compound; space group; case; theory; mean interatomic distance between antimony and its 4 nearest neighbouring atoms [Å]
Bi2VSbO8; P2/c; 2 + 2 superlattice; DFT-HSE06; 1.965